crystal; space group; case; method; remark; ΔE_sub [eV]
Sr2Mg3Ag2; C2/m, no. 12; aluminum-for-magnesium substitution (next to 4 Ag and 2 Mg), 1/12 substitution; PET-OMat-S (machine-learned potential); -; -0.02
UBi2O6; P-3m1, no. 164; antimony-for-bismuth substitution, 1/8 substitution; DFT-PBEsol; -; 0.31
Pt3B2; R-3c, no. 167; carbon-for-boron substitution, 1/16 substitution; MS0; doubtful: it includes the strain energy of another functional's geometry; 3.26
AgAlTe2; I-42d, no. 122; iridium-for-silver substitution, 1/10 substitution; WC; doubtful: it includes the strain energy of another functional's geometry; 2.33
A15 Ti3Pt; -; indium-for-titanium substitution, 1/24 substitution; DFT-r2SCAN; -; 0.48
rhombohedral LaGaO3; R-3c, no. 167; strontium-for-lanthanum substitution, 1/8 substitution; BLYP; doubtful: it includes the strain energy of another functional's geometry; 3.18
CaGeO3 perovskite; Pnma; Pt substituting for Ca, 1 in 8; DFT-PBEsol; -; 8.41
Ba5Al5P; P-6m2, no. 187; yttrium-for-barium substitution (9-fold site), 1/15 substitution; rev-vdW-DF2; doubtful: it includes the strain energy of another functional's geometry; 0.48
Ti5Ta3N4; P4mm, no. 99; oxygen-for-nitrogen substitution (site 4 of 4), 1/16 substitution; DFT-PBEsol; -; -1.11
LaTaN2O; P21/m; C substituting for N (4-fold site), 1 in 12; PET-OMat-S+D3(BJ) (machine-learned potential); -; 4.22
Sc2In3Ga3N8; P3m1, no. 156; cadmium-for-gallium substitution (site 1 of 3), 1/12 substitution; r²SCAN+D3(BJ); -; 3.12
InGaS3; P61; Ru substituting for In, 1 in 6; DFT-r2SCAN; -; 2.13
Hf3Zn3N; Fd-3m, no. 227; indium-for-hafnium substitution, 1/12 substitution; PET-OMat-S (machine-learned potential); -; 2.38
NbIr; Pmma, no. 51; molybdenum-for-niobium substitution (site 2 of 2), 1/12 substitution; DFT-HSE06; doubtful: the cell isn't fully relaxed; -0.16
Co3Si; P63/mmc; As substituting for Si, 1 in 6; optB88-vdW; doubtful: it includes the strain energy of another functional's geometry; 1.14
NaO2Cl; C2/c; Se substituting for Cl, 1 in 6; SevenNet-l3i5 (machine-learned potential); -; -1.65
CaNi4O8; R-3m, no. 166; silicon-for-nickel substitution (site 2 of 2), 1/8 substitution; DFT-HSE06; -; -5.88
PdNiGa; P4/nmm, no. 129; silver-for-palladium substitution, 1/8 substitution; AM05; doubtful: it includes the strain energy of another functional's geometry; 0.78
BaCoSe2O8; R-3, no. 148; sulfur-for-oxygen substitution (4-fold site), 1/24 substitution; DFT-HSE06; -; 2.40
TaO; Pm-3m, no. 221; antimony-for-tantalum substitution, 1/12 substitution; DFT-PBEsol; -; 3.87
MgPtPd2; P4/mmm; Ni substituting for Pd, 1 in 16; DFT-PBEsol; -; 0.49
WSi; P4/nmm, no. 129; bismuth-for-silicon substitution, 1/16 substitution; r²SCAN+SOC; -; 4.42
La5AgPb3; P63/mcm; Ca substituting for La (14-fold site), 1 in 20; DFT-PBEsol; -; -0.05
PdSnSe4; C2/m, no. 12; arsenic-for-selenium substitution (next to 2 Pd and 1 Sn), 1/24 substitution; SCAN+rVV10; -; 0.80